{"formula": "ZrIrSi", "sg": "Pnma", "case": "(101) surface", "xc": "r2SCAN meta-GGA", "adsorption energy E_ads of H at the r2SCAN level [eV]": -0.949}
{"formula": "monoclinic CuNi40IrTe32", "sg": "Pm", "case": "(001) surface, slab: large", "xc": "r2SCAN meta-GGA", "adsorption energy E_ads of H at the r2SCAN level [eV]": -0.44, "adsorption energy E_ads of S at the r2SCAN level [eV]": 0.50, "E_ads(H) − E_ads(S) (r2SCAN) [eV]": -0.93}
{"formula": "hexagonal Ta8N9", "sg": "P6_3/mcm", "case": "(11-20) surface, slab: large", "xc": "r2SCAN meta-GGA", "adsorption energy E_ads of H at the r2SCAN level [eV]": -1.31, "adsorption energy E_ads of N at the r2SCAN level [eV]": -1.76, "E_ads(H) − E_ads(N) (r2SCAN) [eV]": 0.45}